Within r²SCAN, VNiRh6 in I4/mmm is found to have a zz component of the V electric-field-gradient tensor in its principal axis system of -0.62 ×10²¹ V/m², an asymmetry parameter of the electric field gradient at V of 0.00, a V quadrupolar coupling magnitude of 0.784 MHz, a highest NQR transition frequency for V of 0.168 MHz, a zz component of the Ni electric-field-gradient tensor in its principal axis system of -0.27 ×10²¹ V/m² and an asymmetry parameter of the electric field gradient at Ni of 0.00. IrNiZrSc in F$\bar{4}$3m, no. 216 was studied in r²SCAN, where its 3d orbital population per Sc atom (occupied states) equals 1.9, its centre of gravity of the occupied Sc 3d states with respect to the Fermi energy equals -2.82 eV, its 4d orbital population per Zr atom (occupied states) equals 3.1, its centre of gravity of the occupied Zr 4d states with respect to the Fermi energy equals -3.00 eV, its 3d orbital population per Ni atom (occupied states) equals 8.8 and its centre of gravity of the occupied Ni 3d states with respect to the Fermi energy equals -2.20 eV. P-type transport in Zn$_{2}$OS in I$\bar{4}$2d, no. 122 was studied in r2SCAN + spin-orbit coupling, where its maximum power factor per unit relaxation time (PF/τ) for Seebeck magnitudes ≥ 100 μV/K at 300 K equals 9.2 ×10¹⁰ W/(m K² s). Within r2SCAN shifted to the HSE06 gap, Al$_{2}$CuAsSe$_{2}$ in I$\bar{4}$m2, no. 119 is found to have a theoretical offset of the absorption onset above the band gap of 0.12 eV, a direct absorption edge (α = 10 μm⁻¹) of 3.38 eV, an optical absorption coefficient for vertical transitions at a wavelength of 589 nm of 1.3 per μm and an ideal solar cell efficiency for a 0.5 μm thick absorber with direct absorption only of 19.9 %. Pd$_{5}$Si in C2/m, no. 12 was studied in r²SCAN, where its mean atomic volume equals 15 Å³/atom. Within r²SCAN, RbKAgF6 in Cm is found to have a zz component of the Rb electric-field-gradient tensor in its principal axis system of -0.66 ×10²¹ V/m², an asymmetry parameter of the electric field gradient at Rb of 0.60, a Rb quadrupolar coupling magnitude of 2.12 MHz, a highest NQR transition frequency for Rb of 1.12 MHz, a zz component of the K electric-field-gradient tensor in its principal axis system of 0.33 ×10²¹ V/m² and an asymmetry parameter of the electric field gradient at K of 0.37. Within r2SCAN shifted to the HSE06 gap, V$_{2}$ZnTe$_{2}$O$_{10}$ in P$\bar{1}$, no. 2 is found to have an index of refraction at 37° to the a-axis for a wavelength of 589 nm of 2.35, an index of refraction at 54° to the a-axis for a wavelength of 589 nm of 2.47 and a refractive index n at 36° from [010] (λ = 589 nm) of 2.66. Within v2-sregTM, ordered PbSi$_{0.25}$Ge$_{0.75}$ in R3m, no. 160 is found to have a theoretical band gap E$_{g}$ of 0.0 eV. Within r²SCAN, IrCoTaMg(100) surface in F$\bar{4}$3m, no. 216 (terminated by half a plane of CoIr, with MgTa beneath) is found to have a work function of 4.2 eV. MoSnO$_{4}$ in I4$_{1}$md, no. 109 was studied in r2SCAN+U, where its calculated density equals 6.51 g/cm³. Within HSE06 + spin-orbit coupling, Ca5P8 in C2/m is found to have an equilibrium electron-hole pair density of the undoped crystal at 900 K of 1.7e+15 cm⁻³. InMgSc in P3m1, no. 156 was studied in r²SCAN, where its ρ × λ (worst axis) equals 21.2 ×10⁻¹⁶ Ω m². AlFeTb$_{3}$S$_{7}$ in P6$_{3}$, no. 173 was studied in r²SCAN, where its ΔH$_{f}$ equals -1.9 eV/atom. ZrRb$_{2}$Cl$_{8}$ in C2/m, no. 12 was studied in r2SCAN+rVV10, where its nearest-neighbour Cl–Cl distance equals 2.06 Å, its nearest-neighbour Zr–Cl distance equals 2.47 Å and its nearest-neighbour Rb–Cl distance equals 3.15 Å. RhZnCuF$_{6}$ in P4$_{2}$nm, no. 102 (T = 300 K) was studied in r²SCAN, where its cubic-to-harmonic force ratio in percent at classical thermal displacements equals 22, its percentage contribution of four-phonon processes to the scattering of heat-carrying phonons equals 11 and its percentage contribution of tunneling to thermal conductivity equals 19. C$_{13}$H$_{14}$O$_{2}$S$_{2}$ in P$\bar{1}$, no. 2 was studied in HSE, where its theoretical band gap E$_{g}$ equals 3.3 eV.